Simulation summary

Na$_2$PtH$_4$ in I4/mmm / MACE-MPA-0 (machine-learned potential) / unit cell volume 188.3 Å³ / number of formula units Z 2